Calculated properties

Q: What does DFT (r2SCAN) give for Rb$_{2}$PaMoO$_{6}$ (I4/mmm, No. 139)?
A: The distance to the convex hull is 93 meV/atom, the cohesive energy is 5.75 eV per atom, the density ρ is 6.66 g/cm3 and the DFT+SOC formation energy is -2.708 eV per atom.

Q: What does r2SCAN+U+rVV10 give for Ba$_{2}$FeCl$_{6}$ (P2$_{1}$/c, No. 14)?
A: The distance to the convex hull is 0.0 meV/atom and the density ρ is 3.68 g/cm3.

As measured, ZrF4 (C2/c) has a cohesive energy of 5.85 eV per atom (heats of formation) and a density of 4.6 g/cm³ (289 K).
Task: estimate the r2SCAN+rVV10 result for zirconium fluoride (Ccce, No. 68).
Answer: distance to the convex hull 78 meV/atom, cohesive energy 5.91 eV per atom and density ρ 4.63 g/cm3

Task: estimate the r2SCAN+rVV10 result for C$_{5}$H$_{6}$O$_{2}$ (P2$_{1}$2$_{1}$2$_{1}$, No. 19).
Answer: distance to the convex hull 209 meV/atom, cohesive energy 4.81 eV per atom and density ρ 1.50 g/cm3

Q: What does r2SCAN+rVV10 give for W3MoTe4Se4 (P3m1)?
A: The distance to the convex hull is 61 meV/atom, the cohesive energy is 4.69 eV per atom, the density ρ is 8.85 g/cm3 and the DFT+SOC formation energy is -0.330 eV per atom.

Task: estimate the DFT (r2SCAN) result for HgAu2F8 (P4/mcc).
Answer: distance to the convex hull 0.0 meV/atom, cohesive energy 2.65 eV per atom, density ρ 7.08 g/cm3 and DFT+SOC formation energy -1.357 eV per atom

Task: estimate the r2SCAN+U result for Ca$_{6}$AlCr$_{3}$Si$_{6}$O$_{24}$ (C2/c, No. 15).
Answer: distance to the convex hull 1 meV/atom and density ρ 3.78 g/cm3

Task: estimate the r2SCAN+U result for Ca$_{2}$Fe$_{3}$Sb(PO$_{4}$)$_{6}$ (R3, No. 146).
Answer: distance to the convex hull 9 meV/atom, density ρ 3.35 g/cm3 and DFT+SOC formation energy -2.442 eV per atom

Q: What does r2SCAN+rVV10 give for C$_{12}$H$_{6}$N$_{4}$ (C2/c, No. 15)?
A: The distance to the convex hull is 369 meV/atom, the cohesive energy is 5.49 eV per atom and the density ρ is 1.47 g/cm3.

Task: estimate the DFT (r2SCAN) result for CaGeS2 (Pmc21).
Answer: distance to the convex hull 87 meV/atom, cohesive energy 4.29 eV per atom and density ρ 3.47 g/cm3

Q: What does r2SCAN+rVV10 give for C$_{14}$H$_{12}$N$_{2}$O$_{6}$ (P2$_{1}$/c, No. 14)?
A: The distance to the convex hull is 428 meV/atom, the cohesive energy is 4.95 eV per atom and the density ρ is 1.59 g/cm3.

In experiments on Sm3CuSnS7 (P63), the density is 5.49 g/cm³ (hexagonal, calculated from X-ray cell).
Q: What does DFT (r2SCAN) give for Sm$_{3}$CuSnS$_{7}$ (P6$_{3}$, No. 173) (remark: 4f levels left out)?
A: The distance to the convex hull is 0.0 meV/atom, the density ρ is 5.34 g/cm3 and the DFT+SOC formation energy is -1.685 eV per atom.

Q: What does r2SCAN+U give for CeCm$_{3}$(PO$_{4}$)$_{4}$ (Cm, No. 8)?
A: The distance to the convex hull is 17 meV/atom, the density ρ is 6.67 g/cm3 and the M$_{tot}$ is 6 μB per formula unit.

Task: estimate the r2SCAN+rVV10 result for PoSe (P1, No. 1).
Answer: distance to the convex hull 1 meV/atom, cohesive energy 2.63 eV per atom, density ρ 7.71 g/cm3 and DFT+SOC formation energy -0.048 eV per atom

Task: estimate the r2SCAN+rVV10 result for CaSeBr (C2/m, No. 12).
Answer: distance to the convex hull 31 meV/atom, cohesive energy 4.03 eV per atom and density ρ 4.06 g/cm3

Q: What does DFT (r2SCAN) give for La6CoPt2 (P21/c)?
A: The distance to the convex hull is 46 meV/atom, the cohesive energy is 5.00 eV per atom, the density ρ is 7.78 g/cm3 and the DFT+SOC formation energy is -0.584 eV per atom.

Task: estimate the r2SCAN+U result for BiZnCrO$_{5}$ (P2$_{1}$/c, No. 14).
Answer: distance to the convex hull 80 meV/atom, density ρ 6.11 g/cm3 and DFT+SOC formation energy -1.583 eV per atom

Q: What does DFT (r2SCAN) give for TbErAg2S4 (Cmm2) (remark: 4f levels left out)?
A: The distance to the convex hull is 2 meV/atom and the density ρ is 6.42 g/cm3.

Task: estimate the DFT (r2SCAN) result for HZO (I4$_{1}$md, No. 109).
Answer: distance to the convex hull 37 meV/atom, cohesive energy 7.64 eV per atom, density ρ 8.25 g/cm3 and DFT+SOC formation energy -3.732 eV per atom

Task: estimate the r2SCAN+rVV10 result for PtGeS$_{4}$ (P2/m, No. 10).
Answer: distance to the convex hull 13 meV/atom, cohesive energy 4.18 eV per atom, density ρ 5.63 g/cm3 and DFT+SOC formation energy -0.431 eV per atom

Q: What does DFT (r2SCAN) give for Rb$_{3}$K(SeO$_{3}$)$_{2}$ (P$\bar{3}$m1, No. 164)?
A: The distance to the convex hull is 0.0 meV/atom, the cohesive energy is 3.70 eV per atom and the density ρ is 3.65 g/cm3.

In experiments on Pb(SeO3)2 (monoclinic), the density is 5.461 g/cm³ (X-ray diffraction).
Q: What does DFT (r2SCAN) give for Pb(SeO3)2 (P21/c)?
A: The distance to the convex hull is 94 meV/atom, the cohesive energy is 3.61 eV per atom, the density ρ is 5.26 g/cm3 and the DFT+SOC formation energy is -0.804 eV per atom.

Q: What does DFT (r2SCAN) give for K$_{2}$Ca$_{3}$Si$_{3}$O$_{10}$ (P$\bar{1}$, No. 2)?
A: The distance to the convex hull is 0.0 meV/atom, the cohesive energy is 5.86 eV per atom and the density ρ is 3.00 g/cm3.

Task: estimate the r2SCAN+U result for CaCr(PO4)2 (P-3).
Answer: distance to the convex hull 74 meV/atom and density ρ 3.45 g/cm3

Q: What does r2SCAN+U give for gillardite (Cu$_{3}$Ni(OH)$_{6}$Cl$_{2}$)?
A: The distance to the convex hull is 0.0 meV/atom and the density ρ is 3.74 g/cm3.

Q: What does DFT (r2SCAN) give for Ca$_{2}$MgAl$_{2}$Si$_{3}$O$_{12}$ (P1, No. 1)?
A: The distance to the convex hull is 15 meV/atom, the cohesive energy is 6.30 eV per atom and the density ρ is 3.37 g/cm3.

Task: estimate the r2SCAN+rVV10 result for CsTlVS$_{3}$ (P$\bar{1}$, No. 2).
Answer: distance to the convex hull 12 meV/atom, cohesive energy 4.00 eV per atom, density ρ 4.53 g/cm3 and DFT+SOC formation energy -1.089 eV per atom

Task: estimate the r2SCAN+U result for GdCrF$_{6}$ (R$\bar{3}$, No. 148).
Answer: distance to the convex hull 60 meV/atom and density ρ 4.41 g/cm3

Task: estimate the DFT (r2SCAN) result for Bi$_{4}$MgO$_{9}$ (P2/c, No. 13).
Answer: distance to the convex hull 68 meV/atom, cohesive energy 3.90 eV per atom, density ρ 8.38 g/cm3 and DFT+SOC formation energy -1.169 eV per atom

Q: What does r2SCAN+rVV10 give for Rb$_{3}$PaSe$_{4}$ (Cmmm, No. 65)?
A: The distance to the convex hull is 41 meV/atom, the cohesive energy is 4.07 eV per atom, the density ρ is 4.80 g/cm3 and the DFT+SOC formation energy is -1.556 eV per atom.

Task: estimate the r2SCAN+U result for Ba$_{2}$CuZnFe$_{2}$F$_{14}$ (C2/c, No. 15).
Answer: distance to the convex hull 18 meV/atom and density ρ 4.94 g/cm3

Task: estimate the r2SCAN+U result for Mn$_{3}$Fe$_{2}$O$_{8}$ (Pmn2$_{1}$, No. 31).
Answer: distance to the convex hull 35 meV/atom and density ρ 4.97 g/cm3